{"compound": "GdAg₉Au₁₇", "space_group": "Imm2", "method": "r2SCAN meta-GGA", "unit-cell volume (54 atoms) [Å³]": 962.8, "volume per atom [Å³]": 17.83}
{"compound": "HfIr₂NiSi₄", "space_group": "Pm", "method": "r2SCAN meta-GGA", "unit cell volume [Å³]": 120.0, "number of formula units Z": 1}
{"compound": "InGa₃N₄", "space_group": "Pm", "method": "PET-OMat-S (machine-learned potential)", "unit-cell volume [Å³]": 102.2, "number of formula units Z": 1}
{"compound": "Pt3AgRh4", "space_group": "P2/m", "method": "DFT (PBEsol)", "cell volume [Å³]": 116.2, "number of formula units Z": 1}
{"compound": "HfTiNi₂Cu₂In₂", "space_group": "I4̄", "method": "MACE-MPA-0 (machine-learned potential)", "cell volume (32 atoms) [Å³]": 515.3}
{"compound": "TaWSi₂As₂", "space_group": "P4mm", "method": "DFT (PBEsol)", "unit cell volume [Å³]": 92.82, "number of formula units Z": 1}
{"compound": "FePdAgIn", "space_group": "F4̄3m", "method": "r2SCAN meta-GGA", "volume of the unit cell (16 atoms) [Å³]": 262.4}
{"compound": "ordered Hf₀.₂₅Ti₀.₇₅Si", "space_group": "Pm", "method": "DFT (PBEsol)", "cell volume V [Å³]": 121.2, "number of atoms in the cell": 8}
{"compound": "Hf₄SnC₂Se", "space_group": "P6̄m2", "method": "TPSS", "cell volume (8 atoms) [Å³]": 132.8}
{"compound": "YPd4Si2", "space_group": "Pnma", "method": "r2SCAN meta-GGA", "cell volume (28 atoms) [Å³]": 446.0, "volume per atom [Å³]": 15.93}
{"compound": "Sc₅As₄Se", "space_group": "I4/m", "method": "DFT (PBEsol)", "unit cell volume (Z = 2) [Å³]": 395.4}
{"compound": "Mg₇Be₈GaS₁₆", "space_group": "P2", "method": "r²SCANh", "volume of the unit cell (64 atoms) [Å³]": 1162}
{"compound": "Pb3GeSi6", "space_group": "R3m", "method": "DFT (PBEsol)", "unit cell volume (hexagonal axes, 30 atoms) [Å³]": 769.4}
{"compound": "rock-salt cesium iodide", "method": "DFT (PBEsol)", "cell volume V (Z = 4) [Å³]": 446.9}
{"compound": "ordered LuP₀.₇₅Sb₀.₂₅", "space_group": "Cmmm", "method": "DFT (PBEsol)", "conventional cell volume [Å³]": 348.9, "number of atoms in the cell": 16, "volume per atom [Å³]": 21.81}
{"compound": "PtCuAl", "space_group": "P2/m", "method": "r2SCAN meta-GGA", "unit cell volume (12 atoms) [Å³]": 161.9}